{"compound": "Fe4Si6Y3", "space_group": "Cmmm", "method": "r2SCAN meta-GGA", "total magnetic moment [μB per formula unit]": 0.00}
{"compound": "LuSc3Al8", "space_group": "R3m", "method": "r2SCAN meta-GGA", "total magnetic moment [μB per formula unit]": 0.00}
{"compound": "Al2CaCu3", "space_group": "P6/mmm", "method": "r2SCAN meta-GGA", "total magnetic moment [μB per formula unit]": 0.00}
{"compound": "MoRuTi6", "space_group": "I4/mmm", "method": "r2SCAN meta-GGA", "total magnetic moment [μB per formula unit]": 0.00}
{"compound": "AgCl6Cs2Rh", "space_group": "P4/mmm", "method": "r²SCAN+rVV10", "remark": "the magnetic order is undecided", "total magnetic moment [μB per formula unit]": 0.21}
{"compound": "C10H10BCl3CuF4N2S2", "space_group": "P-1", "method": "r²SCAN+rVV10", "total magnetic moment [μB per formula unit]": 0.00}
{"compound": "Fe5Pt2", "space_group": "C2/m", "method": "r2SCAN meta-GGA", "total magnetic moment [μB per formula unit]": 15.63}
{"compound": "O8TaTi2V", "space_group": "P1", "method": "HSEsol", "remark": "another spin order may be lower", "total magnetic moment [μB per formula unit]": 2.00}
{"compound": "Ag2NiRhF8", "space_group": "P2/m", "method": "r²SCAN+U", "total magnetic moment [μB per formula unit]": 1.00}
{"compound": "C2O4Sn", "space_group": "C2/c", "method": "r²SCAN+rVV10", "total magnetic moment [μB per formula unit]": 0.00}
{"compound": "MgCe6Sn", "space_group": "P4/mmm", "method": "DFT (PBEsol)", "remark": "another spin order may be lower", "total magnetic moment [μB per formula unit]": 4.08}
{"compound": "Ca2LaN", "space_group": "P4/nmm", "method": "r²SCAN+rVV10", "total magnetic moment [μB per formula unit]": 0.5}